Calculated properties

Calculations on Rb2Cd2PuTe4 in C2/m, No. 12 with r2SCAN+rVV10 yield an E above hull of 54 meV/atom, an atomization energy per atom of 3.01 eV per atom, a DOS at E_F of 0.34 per eV per atom, a Sommerfeld parameter γ from the bare DOS at E_F of 7.29 mJ/(mol K²), a ρ_calc of 5.92 g/cm³ and a spin-orbit-corrected formation energy per atom of -0.973 eV per atom.
With r2SCAN, we obtain for Pd6GeBi2 in Immm, No. 71 an E above hull of 90 meV/atom, an atomization energy per atom of 3.93 eV per atom, a DOS at E_F of 0.34 per eV per atom, a Sommerfeld parameter γ from the bare DOS at E_F of 7.29 mJ/(mol K²), a ρ_calc of 10.84 g/cm³ and a spin-orbit-corrected formation energy per atom of -0.226 eV per atom.